Simulation summary

r2SCAN + spin-orbit coupling predicts that K3Mo2Cl9 (P6_3/m, hexagonal) has an orbital moments (spins along c, Mo) of -0.053 μB and an orbital moments (spins along a, Mo) of -0.048 μB. r2SCAN+D3(BJ) gives TaPt2S3Se3 (Cm, monoclinic) a volume of 20.6 Å³/atom. r2SCAN+rVV10 predicts that TlC6OF5 (P-1) has an elastic constant (C11) of 24.8 GPa, an elastic constant (C12) of 14.7 GPa, an elastic constant (C13) of 14.1 GPa, an elastic constant (C22) of 33.3 GPa, an elastic constant (C23) of 12.5 GPa and an elastic constant (C33) of 28.6 GPa. r2SCAN meta-GGA predicts that Mg2Ni6C (P4/mmm, tetragonal) has an electrons per atom (filled shells, Ni 3d) of 8.9, a band centre from the Fermi level (filled shells, Ni 3d) of -1.95 eV, an electrons per atom (filled shells, C 2p) of 3.6 and a band centre from the Fermi level (filled shells, C 2p) of -6.00 eV.